DFT results

V₂OS₃ (Pm, #6) / r2SCAN+rVV10 / unit cell volume 1203 Å³ / number of formula units Z 13
InGaAlAs₃ (P3m1, #156) / MACE-MPA-0 (machine-learned potential) / unit cell volume 152.5 Å³ / number of formula units Z 1
Li₃Ga₇ (R3̄m, #166) / r2SCAN+rVV10 / unit cell volume (hexagonal axes, Z = 6) 1039 Å³ / volume per atom 17.31 Å³
tetragonal spinel LiZnNbO4 (P4322) / BLYP / unit cell volume 328.4 Å³ / number of atoms in the cell 28